Computed values

## Zn₃SSeTe (Cm)
hybrid DFT (HSE06) results
conventional cell volume: 285.9 Å³
number of formula units Z: 2

## Bi₄Ni₃Se₃ (R3̄m)
DFT (r2SCAN) results
cell volume (hexagonal axes, 30 atoms): 708.6 Å³

## MoCo₃Ni₃ (Pmmn)
DFT (r2SCAN) results
volume of the unit cell: 325.4 Å³
number of atoms in the cell: 28

## MgV(OH)₆ (R3)
r²SCAN+U+rVV10 results
unit cell volume (hexagonal axes): 317.1 Å³
number of atoms in the cell: 42

## WMo2O6 (P21/c)
hybrid DFT (HSE06) results
volume of the unit cell: 393.8 Å³
number of atoms in the cell: 36

## Cs2SrScBr6 (P-6m2)
r²SCAN+rVV10 results
unit cell volume (20 atoms): 724.2 Å³
volume per atom: 36.21 Å³

## NaLi₂Se₃S₆ (Imm2)
DFT (r2SCAN) results
conventional cell volume: 532.1 Å³
number of atoms in the cell: 24
volume per atom: 22.17 Å³

## Cs₂ZnBr₄ (P2₁/m)
r²SCAN+rVV10 results
cell volume V: 516.2 Å³
number of formula units Z: 2

## LiNb₂O₅ (P1)
hybrid DFT (HSE06) results
unit-cell volume: 183.2 Å³
number of atoms in the cell: 16

## Cs2SeI4 (I4/mmm)
PET-MAD-S 1.6 (machine-learned potential) results
volume of the conventional unit cell: 724.5 Å³
number of formula units Z: 2

## SrCaO2 (R-3m)
DFT-PBE results
unit-cell volume (hexagonal axes): 189.3 Å³
number of formula units Z: 3

## SiSe (Cmc21)
r²SCAN+rVV10 results
volume of the unit cell (8 atoms): 195.2 Å³

## CaPdAg (Pnma)
DFT (r2SCAN) results
unit cell volume (Z = 4): 253.2 Å³
volume per atom: 21.10 Å³

## TlSbF₄ (C2)
HISS results
conventional cell volume: 254.0 Å³
number of formula units Z: 2
volume per atom: 21.17 Å³

## spinel-type LiNiO₂
DFT-PBEsol results
unit cell volume (64 atoms): 528.9 Å³

## Sr6SnO8 (Fm-3m)
hybrid DFT (HSE06) results
cell volume (60 atoms): 1036 Å³
volume per atom: 17.27 Å³

## Li₃Tl₃Gd₂F₁₂ (P1)
r²SCAN+rVV10 results
volume of the unit cell: 307.8 Å³
number of atoms in the cell: 20

## NbPd₃Au₅ (Imm2)
DFT (r2SCAN) results
cell volume V (Z = 2): 299.1 Å³
volume per atom: 16.62 Å³

## wurtzite LiF
hybrid DFT (HSE06) results
cell volume: 39.96 Å³
number of formula units Z: 2

## orthorhombic PbBr₂
rVV10 results
unit-cell volume: 376.6 Å³
number of atoms in the cell: 12
volume per atom: 31.38 Å³

## ZrGeSi₂O₈ (R3m)
rigid-ion Morse (force field) results
conventional cell volume (hexagonal axes): 773.8 Å³
number of atoms in the cell: 36
volume per atom: 21.49 Å³

## TaNbN₂ (P3̄m1)
PET-OMat-S (machine-learned potential) results
unit cell volume: 176.3 Å³
number of atoms in the cell: 16

## Ni₅CoCu₄Bi₂ (Cm)
DFT (r2SCAN) results
remark: doubtful: it relaxed to a cell whose proportions differ from the given one's by over 8%
volume of the unit cell (Z = 2): 319.5 Å³

## Pb₂ZrTiO₆ (R3m)
DFT-PBEsol results
cell volume (hexagonal axes, 30 atoms): 399.3 Å³